{"compound": "InTaO3", "space_group": "R-3, no. 148", "method": "r²SCAN", "volume of the conventional unit cell (hexagonal axes) [Å³]": 528.3, "number of formula units Z": 6}
{"compound": "HfTi2Ni2Pd2As4", "space_group": "Pm", "method": "r²SCAN", "cell volume (11 atoms) [Å³]": 177.1}